Simulation summary

[HSE] ScAlSi (space group I4/mmm) (remark: doubtful: it includes the strain energy of another functional's geometry): formation energy = -0.61 eV per atom
[DD-RSH-CAM] wurtzite zinc(II) sulfide (space group P63mc, hexagonal), Zn interstitial (remark: further charges may be stable): zero phonon line (hole capture at charge +1) = 2.54 eV, relaxation energy (hole capture at charge +1) = 0.74 eV, mean phonon energy (hole capture at charge +1) = 31 meV, lower bound on the Huang Rhys factor (hole capture at charge +1) = 23.6, classical barrier to nonradiative capture (hole capture at charge +1) = 1.09 eV, emission peak if radiative (hole capture at charge +1) = 1.80 eV
[TM] rock-salt CdS (space group Fm-3m), +3% biaxial strain in the (111) plane, other dimensions held: calculated smallest direct gap = 1.517 eV [measured: unstrained CdS (greenockite, P63mc): band gap 2.4 eV]
[r²SCAN] Ca2Pd3Al5 (space group Ibam, orthorhombic): states at the Fermi level = 0.41 per eV per atom
[r²SCAN+U+rVV10 shifted to the HSE06 gap] RbFe2AuCl8 (space group P-1, triclinic): refractive index at 589 nm (at 25° from c) = 1.89, refractive index at 589 nm (at 53° from a) = 1.95, refractive index at 589 nm (at 47° from a) = 1.99
[r²SCAN] BaEuCu2Te2F2 (space group P4mm): mean Bader basin volume (Ba) = 24.5 Å³, mean Bader basin volume (Eu) = 19.7 Å³, mean Bader basin volume (Cu) = 15.2 Å³, mean Bader basin volume (Te) = 34.7 Å³, mean Bader basin volume (F) = 14.3 Å³
[GGA-PBEsol] ZrTaRu2 (space group P4/mmm, tetragonal): bulk modulus = 224 GPa
[r²SCAN+rVV10 with HSE06 band edges] Zn2TeSe (space group I-42d, tetragonal), F substitutional on Te: transition level above valence band (+1/-1) = 1.45 eV, transition level below conduction band (+1/-1) = 0.84 eV
[r²SCAN] Y4Pd3Pb4 (space group R3, rhombohedral): formation energy = -0.53 eV per atom
[MPB, on r²SCAN with the gap of G₀W₀@r²SCAN] Y3SbO7 (space group Cmcm, orthorhombic), gap: G0W0: shortest wavelength at which a waveguide's dispersion is anomalous = 539 nm
[r²SCAN+rVV10] C32H28Co3N6O10 (space group P-1, triclinic): elastic constant (C44) = 5.1 GPa, elastic constant (C55) = 12.9 GPa, elastic constant (C66) = 7.0 GPa, elastic constant (C14) = -0.1 GPa, elastic constant (C15) = -5.7 GPa, elastic constant (C16) = 1.1 GPa
[r²SCAN] LaCu4 (space group I4/mmm): colour CIELAB (L*) = 80, colour CIELAB (a*) = 2, colour CIELAB (b*) = 5, colour CIELAB (C*) = 6